Computed values

Within PET-MAD, on structures that it relaxed and DFT didn't, a TiIn(101) slab [P4/mmm, #123] (remark: on (101), O next to Ti, H to In and Ti) is found to have a barrier to splitting adsorbed H2O by a learned potential, which relaxed the structures of 0.62 eV and a transition-state energy for splitting H2O by a learned potential, which relaxed the structures of -0.192 eV.